Calculated properties

crystal & symmetry & theory & result \\
\hline
Sr2AgN & R3m & r2SCAN+rVV10 & E_above_hull 64 meV atom⁻¹; cohesive energy 3.46 eV per atom; theoretical density 5.07 g cm⁻³ \\
Ca6ThTe8 & Fm-3m & r2SCAN+rVV10 & E_above_hull 21 meV atom⁻¹; cohesive energy 4.45 eV per atom; theoretical density 4.86 g cm⁻³; heat of formation with spin-orbit effects included -1.799 eV per atom \\
CaMoF6 & C2/m & r2SCAN+U & E_above_hull 0.0 meV atom⁻¹; theoretical density 2.92 g cm⁻³ \\
CeYO2Se & Cm & r2SCAN & E_above_hull 0.0 meV atom⁻¹; cohesive energy 6.63 eV per atom; theoretical density 5.71 g cm⁻³ \\